DFT results

Calculations on brownmillerite barium indate with HSE06, on the structure from r2SCAN+rVV10 yield a high-frequency dielectric constant (HSE06) of 3.87.
With HSE06, we obtain for an interstitial Co atom in O₆₃.₆₄Zr₁₈.₁₈Al₁₈.₁₈ glass (mean over sites) (remark: this method failed its lab check; a learned potential made the glass) a triple donor level (3+/2+) above E_v of 1.09 eV, a triple donor level (3+/2+) below E_c of 4.19 eV, a double donor level (2+/+) above E_v of 3.39 eV and a double donor level (2+/+) below E_c of 1.88 eV.
Calculations on KTlO2 (P63/mmc) with GGA-PBEsol (remark: without LO-TO splitting) yield a highest phonon wavenumber at q = 0 (without LO–TO splitting) of 425 cm-1.
Calculations on GaNi₂S₃ (Cc, No. 9) with r²SCAN yield a hyperbolic bandwidth of 0.00 eV, a metric chroma (C*) of 5, a CIE 1976 lightness (L*) of 52, a redness (a*) of 4, a CIELAB yellow-blue coordinate b* of -3 and a flat-surface solar absorptance of 67 %.
With r2SCAN with HSE06 band edges, we obtain for a Nb monovacancy in rubidium niobate (RbNbO₃) (P4mm, No. 99) an unpaired-electron count n_unp at a net charge of -5 of 0.00.
With r²SCAN, we obtain for Mn2ScO6 (P-31m) an average spin moment m_s per Mn site including the moments it induces of 2.49 μB.
With r2SCAN with HSE06 band edges, we obtain for interstitial P in MgGeP2 (I-42d) an unpaired-electron count n_unp at a net charge of +3 of 0.00, an unpaired-electron count n_unp at a net charge of +1 of 0.00, an unpaired-electron count n_unp at a net charge of 0 of 1 and an unpaired-electron count n_unp at a net charge of -1 of 0.00.
With r²SCAN, we obtain for Zn₃PtNb₁₂ (Pmmm, No. 47) an electronic density of states at the Fermi level N(E_F) of 0.98 per eV per atom.
Calculations on Al₅Sb₃Te₃ (Pmm2, No. 25) with r2SCAN with the gap of HSE06, with independent particles yield a k (film, λ = 365 nm) of 1.03 and a film n at 365 nm of 4.09.
Calculations on MgB2SiO6 (R-3) with GGA-PBEsol yield a lowest optical phonon frequency at Γ (imaginary shown as negative) of 288.2 cm-1, an average high-frequency dielectric constant of 3.166, an orientation-averaged phonon thermal conductivity at 300 K of 23.20 W/(m K), a lattice contribution to the thermal conductivity normal to the c axis at 300 K of 27.34 W/(m K), a c-axis phonon thermal conductivity κ_ph at T = 300 K of 14.93 W/(m K) and an isotropic average of the lattice thermal conductivity tensor at 300 K in the absence of isotopic disorder of 23.84 W/(m K).
Calculations on PdNi₅SbTe₂ (I4mm, No. 107) with r²SCAN yield an interband ε_2 at 0.5 eV of 55, an interband ε_2 at 0.75 eV of 43, an interband ε_2 at 1 eV of 39, an interband ε_2 at 1.25 eV of 26, an interband ε_2 at 1.5 eV of 25 and an interband ε_2 at 2 eV of 11.
With r2SCAN+U, we obtain for AcMoP₂O₈ (P3̄, No. 147) a magnetic moment per atom of 0.25 Bohr magnetons per atom.